DFT (r2SCAN) run on pucherite (bismuth vanadium tetraoxide) finished: cell volume V = 319.3 Å³, number of atoms in the cell = 24, volume per atom = 13.31 Å³